Calculated properties

| Formula | Symmetry | Theory | Absorption of a small sphere in water (400 to 700 nm) [μm²/μm³] | Absorption of a small sphere in water (700 to 1350 nm) [μm²/μm³] |
|---|---|---|---|---|
| LaZnIn3 | I4mm | r2SCAN meta-GGA | 11 | 4.0 |